{"formula": "Ti8Au2C3N3", "sg": "P-3m1", "xc": "DFT (r2SCAN)", "CIE L*": 78, "a* value": 0.00, "b*": 9, "C*": 9}
{"formula": "hexagonal Mn₂Te₃", "sg": "P6₃/mcm", "xc": "DFT (r2SCAN)", "CIE L*": 70, "a* value": 3, "b*": 3, "C*": 4}
{"formula": "tetragonal La₂MgIn₅", "sg": "I4/mmm", "xc": "DFT (r2SCAN)", "CIE L*": 88, "a* value": -2, "b*": 6, "C*": 6}
{"formula": "monoclinic Hf₂CoP", "sg": "P2₁/m", "xc": "DFT (r2SCAN)", "CIE L*": 73, "a* value": 2, "b*": 1, "C*": 2}
{"formula": "SrRuSn3", "sg": "I4mm", "xc": "DFT (r2SCAN)", "CIE L*": 76, "a* value": 1, "b*": 3, "C*": 3}
{"formula": "monoclinic Y₆Ge₂SbSe₃", "sg": "C2/m", "xc": "r2SCAN+rVV10", "CIE L*": 65, "a* value": 2, "b*": 1, "C*": 2}
{"formula": "tetragonal Ba₂CaCu₂", "sg": "P4/mbm", "xc": "DFT (r2SCAN)", "CIE L*": 77, "a* value": 2, "b*": 5, "C*": 6}
{"formula": "Ta3W3Mo2", "sg": "Immm", "xc": "DFT (r2SCAN)", "CIE L*": 80, "a* value": 2, "b*": 1, "C*": 2}